Compound; Symmetry; Method; Result
Se₂Zr₃; I4/mmm; rVV10; "unit cell volume 225.5 Å³; number of formula units Z 2"
La2CoIr3; R-3m; MACE-MPA-0 (machine-learned potential); "unit cell volume (hexagonal axes) 336.6 Å³; number of formula units Z 3"
ordered CaTi₀.₅Zr₀.₅O₃; P4/mmm; DFT-r2SCAN; unit cell volume (10 atoms) 127.0 Å³
S₆Sb₃V; Pmn2₁; r2SCAN+rVV10; unit cell volume (Z = 2) 459.2 Å³
Ca₂InO₆V; C2/m; PBE+U; "unit cell volume 245.2 Å³; number of formula units Z 2"
Ag2PbS3; Cmc21; PET-OMat-S (machine-learned potential); "unit cell volume (Z = 4) 624.2 Å³; volume per atom 26.01 Å³"
Ag₂Mg₄Sr; I4/mmm; DFT-r2SCAN; unit cell volume (14 atoms) 317.9 Å³
D03 Fe₃Ga; Fm-3m; DFT-PBEsol; "unit cell volume (16 atoms) 181.9 Å³; volume per atom 11.37 Å³"